Simulation summary

Compound  Symmetry  Functional  Remark  Result
InLa₃O₆  Cmc2₁  r2SCAN  -  magnetic moment per formula unit 0.00 μB
CrKO₂  Fd3̄m  r2SCAN  -  magnetic moment 3.0 μB/formula unit
AsSeS  I2₁2₁2₁  r2SCAN  -  net moment per formula unit 0.00 μB
HgNi2P2O8  Fddd  r2SCAN  -  total spin moment 0.00 μB/formula unit
Bi₃LiO₄I₂  Amm2  r2SCAN  -  magnetic moment per formula unit 0.00 μB
V₃S₄  P6₃/m  r2SCAN  -  total magnetic moment 0.00 μB per formula unit
GaGeCO₆  P1  r2SCAN+rVV10  -  magnetic moment 0.00 μB/formula unit
ZnSc₂  Cmcm  r2SCAN  -  magnetic moment 0.00 μB/formula unit
YBa₂PO₆  Fm3̄m  r2SCAN+rVV10  -  magnetic moment 0.00 μB/formula unit
AlMn₃La₂Sr₂Si₄B₁₂  C2  r2SCAN  -  total spin moment 0.00 μB per formula unit
LiMg4Cu4Ge4  Pmm2  r2SCAN+rVV10  -  total moment μ_tot 0.00 μB per formula unit
CrZnO₄  Cmcm  HSE06+D3  -  magnetic moment 0.00 μB per formula unit
U5Co6B2  P6/mmm  r2SCAN  -  magnetic moment 2.06 μB per formula unit
ReDy₆O₁₂  R3̄  r2SCAN  4f moments left out; the magnetic order is undecided  total magnetic moment per formula unit 1.00 μB
CoSnF6  R-3  HSE06  other calculations of this phase find no net moment  total spin moment 3.00 μB/formula unit
AcBi₂O₄Cl  P4/mmm  r2SCAN+rVV10  -  total moment μ_tot 0.00 μB per formula unit
Al₂ZnP₂S  Imm2  r2SCAN  -  magnetic moment per formula unit 0.00 μB
TiTa3Cu2  P4mm  r2SCAN  -  total magnetic moment per formula unit 0.00 μB
TaMoO  P63/mmc  r2SCAN  -  net magnetic moment 0.00 μB per formula unit
ZrTa2PbC2  P-3m1  r2SCAN  -  magnetic moment 0.00 μB/formula unit
Al₅PtFe₄  P4/mmm  PBEsol  other calculations of this phase find no net moment  net moment per formula unit 1.90 μB
Se₂S₄O₆F₂  P1̄  HSE06+D3  -  total spin moment per formula unit 0.00 μB
IrRe₂  Pnma  r2SCAN  -  total magnetic moment per formula unit 0.00 μB
Mo₂LiO₄  Imma  r2SCAN+U+rVV10  -  magnetic moment 0.00 μB per formula unit
AlTlTeO₆  P312  HSE06  -  magnetic moment 0.00 μB per formula unit
NiSc₂Si₂  C2/m  r2SCAN  -  magnetic moment 0.64 μB per formula unit
Fe₄Ac₃BaO₁₂  Amm2  r2SCAN+U  -  total magnetic moment 0.00 μB/formula unit
AgRbSiTe₃  P2₁3  r2SCAN+rVV10  -  total spin moment per formula unit 0.00 μB
Mg₃BaGe₂  P4/nmm  r2SCAN  -  total spin moment 0.00 μB/formula unit
MnHfFe₄O₈  F4̄3m  r2SCAN  not the ground state  magnetic moment 23.00 μB/formula unit
Ti₃FeN₃  P4/mmm  r2SCAN  the magnetic order is undecided  total spin moment 1.10 μB/formula unit
Ga₂Rh₃Nb  P4/mmm  r2SCAN  -  magnetic moment per formula unit 0.00 μB